Calculated properties

tetragonal Ba₂Au₄ZnSi₃ (P-4m2) by r2SCAN -> interband ε2 (3 eV) 9.9, interband ε2 (5 eV) 5.9
cubic La₄Ir₇Ge₆ (Im-3m) by r2SCAN -> reflectance (450 nm) 50 %, reflectance (550 nm) 53 %, reflectance (633 nm) 52 %, reflectance (650 nm) 51 %
orthorhombic Rb₂Te₂ (Pbam) by HSEsol, of the electrons alone, at long wavelengths -> birefringence 0.544, refractive index 2.269
orthorhombic RbInH₂ (Pnma) by r2SCAN -> electron density of states mass 1.9 m_e, effective density of conduction states at 300 K 6.7e+19 per cm³, distance to the next conduction band 0.00 eV, hole mass 0.32 m_e, hole density of states mass 2.0 m_e, effective density of valence states at 300 K 7.1e+19 per cm³
BaLaAuZnSi2 (P3m1) by r2SCAN -> volume 25.0 Å³/atom
monoclinic hafnium(IV) oxide, magnesium–lanthanum complex (Mg_Hf–La_Hf) by HSE06 -> metastable transition level above valence band (-2/-3) 1.83 eV, metastable transition level below conduction band (-2/-3) 3.86 eV
cubic MgV₄S₈(001) surface (F-43m), 9.7 Å thick by LDA -> work function 5.54 eV
HgCd5O6 (C2/m), (11-1) surface, ending in O over 2 Cd by r2SCAN -> tensile surface stress averaged over directions 0.4 N/m
Fe2P3Se (Pm) by r2SCAN -> plasma frequency 2.05 eV, rms Fermi velocity 3.66 ×10⁵ m/s, resistivity times mean free path 43.7 ×10⁻¹⁶ Ω m², lowest plasma frequency 1.22 eV, highest plasma frequency 2.99 eV, resistivity times mean free path along best axis 21.0 ×10⁻¹⁶ Ω m²
tetragonal ordered Mg₀.₁₂₅Zn₀.₈₇₅Se (I-42m) by r2SCAN -> density 4.994 g/cm³, mean distance to the nearest neighbour 2.462 Å, lattice constant a 5.700 Å, lattice constant c 22.80 Å, mean distance from the Se site to its 4 nearest neighbours 2.468 Å
CaPd9Sn2 (P4/mmm) by r2SCAN -> states at the Fermi level 0.46 per eV per atom
monoclinic silicon monoarsenide by r2SCAN + SOC (remark: The undoped crystal's own electrons and holes change the coefficient by 10 μV/K or more up to 10¹⁸ per cm³ at 900 K, and the second set's often at heavier doping and lower temperature too. Those values hang on the gap, and on giving electrons and holes the same relaxation time. r2SCAN usually makes a gap too narrow. HSE06 gives these bands a gap of 1.52 eV) -> undoped Seebeck coefficient (best conducting, 900 K) 210 μV/K, undoped Seebeck coefficient (second, 600 K) -441 μV/K, undoped Seebeck coefficient (second, 900 K) -359 μV/K, undoped Seebeck coefficient (third, 600 K) -928 μV/K, undoped Seebeck coefficient (third, 900 K) -728 μV/K
InAlB2N4 (I-42m) by r2SCAN -> electron effective mass 0.34 m_e
monoclinic AsP₅ (Cm) by r2SCAN+rVV10 -> energy above hull 30 meV/atom, cohesive energy 3.44 eV/atom, density 3.07 g/cm³
monoclinic K₂CuPu₃O₁₂ (C2/m) by r2SCAN shifted to the HSE06 gap -> calculated onset above band gap 0.01 eV, onset of direct absorption at 10 per μm 2.60 eV, direct absorption at 589 nm 0.00 per μm, efficiency of an ideal solar cell 0.5 μm thick by direct absorption 16.4 %
triclinic HgGa₂S₂Se₂ (P1), neutral mercury vacancy (V_Hg), 35-atom cell, μi = μi(pure element) by MACE-MPA-0 (machine-learned potential) -> formation energy 1.93 eV
hexagonal DyPtAs (P6₃/mmc) by r2SCAN -> reflectance (450 nm) 40 %, reflectance (550 nm) 43 %, reflectance (633 nm) 45 %, reflectance (650 nm) 45 %
orthorhombic ordered Mg₀.₂₅Cd₀.₇₅O (Pmmm), fluorine incorporated on the oxygen sublattice (F_O), 1e (0, 0.5, 0), under optimal growth conditions for forming this defect by r2SCAN with HSE06 band edges (remark: further charges may be stable; Its formation energy is below zero at every Fermi level, so either the crystal takes up this defect in bulk, or a competing phase that would limit it isn't listed) -> formation energy with Fermi level at valence band top (charge +1) -1.56 eV, formation energy with Fermi level at valence band top (charge 0) -0.28 eV
orthorhombic NiTi₂NbN₅ (Cmcm) by r2SCAN -> calculated least direct gap 0.34 eV
tetragonal ordered Mg₀.₂₅Cd₀.₅Zn₀.₂₅Se (P-42m) by GAM (remark: doubtful) -> mean electronic relative permittivity 6.514, long-wavelength refractive index (mean over directions) 2.552
cubic Sr₃Ni₄Sn₄ (I-43m) by r2SCAN -> nearest neighbours (Ni–Sn) 2.54 Å, nearest neighbours (Sr–Sn) 3.25 Å
trigonal NiVTe (P-3m1) by r2SCAN+rVV10 -> bulk over shear modulus 1.95, longitudinal sound speed 3.41 km/s, transverse sound speed 1.88 km/s, mean sound speed 2.10 km/s, Debye temperature 236 K, minimum lattice thermal conductivity 0.57 W/(m K)
a-Zr₁₆Ti₁₀.₅Hf₃.₇Y₃.₇O₆₆ by r2SCAN+rVV10 (remark: a learned potential made the glass; this method failed its lab check; its conductivities tend to be low) -> Allen-Feldman thermal conductivity (100 K) 0.458 W/(m K), Allen-Feldman thermal conductivity (150 K) 0.660 W/(m K), Allen-Feldman thermal conductivity (200 K) 0.807 W/(m K), Allen-Feldman thermal conductivity (250 K) 0.912 W/(m K), Allen-Feldman thermal conductivity (400 K) 1.08 W/(m K), Allen-Feldman thermal conductivity (500 K) 1.13 W/(m K)
orthorhombic calcium diazide (Fddd), carbon incorporated on the nitrogen sublattice (C_N), 16g site at (0.12, 0.12, 0.5) by r2SCAN with HSE06 band edges (remark: further charges may be stable) -> transition level above valence band (0/-1) 2.38 eV, transition level below conduction band (0/-1) 2.39 eV
orthorhombic CaGaO(BO₃) (Ccc2) by r2SCAN -> strongest infrared line 1236 cm-1, strongest infrared line's intensity 1094 km/mol, total infrared intensity 4680 km/mol, highest polar longitudinal frequency 1369 cm-1
rhombohedral NiZrF₆ (R-3) by r2SCAN+U -> elastic constant (C11) 41.7 GPa, elastic constant (C12) -23.6 GPa, elastic constant (C13) 13.8 GPa, elastic constant (C33) 71.9 GPa, elastic constant (C44) 38.5 GPa, elastic constant (C14) -18.7 GPa
rhombohedral Tl₂Hg(SeO₃)₂ (R-3m) by HSE06 -> calculated least direct gap 3.37 eV, calculated band gap with spin-orbit coupling 3.28 eV, calculated least direct gap with spin-orbit coupling 3.36 eV
monoclinic CsK₂BP₂ (C2/c) by r2SCAN+rVV10 -> calculated band gap 2.04 eV
CaZrCl6 (Fm-3m) by GW (G0W0@r2SCAN) -> calculated band gap 6.21 eV
monoclinic ordered SiSe₀.₅S₁.₅ (Cm), sulfur vacancy (V_S), site at 0.89 0 0.1, multiplicity 2, Wyckoff letter a by r2SCAN+rVV10 with HSE06 band edges -> zero phonon line (hole capture at charge -1) 3.19 eV, relaxation energy (hole capture at charge -1) 0.62 eV, mean phonon energy (hole capture at charge -1) 29 meV, lower bound on the Huang Rhys factor (hole capture at charge -1) 21.3, classical barrier to nonradiative capture (hole capture at charge -1) 2.69 eV, emission peak if radiative (hole capture at charge -1) 2.58 eV
tetragonal La₂Zn₄Al₃Sn (P-4m2) by r2SCAN -> permittivity at 633 nm (ε1) -2.6, permittivity at 633 nm (ε2) 29
orthorhombic La₂Fe₅B₄ (Fmmm) by r2SCAN -> elastic constant (C11) 272 GPa, elastic constant (C12) 97.8 GPa, elastic constant (C13) 80.5 GPa, elastic constant (C22) 201 GPa, elastic constant (C23) 97.4 GPa, elastic constant (C33) 250 GPa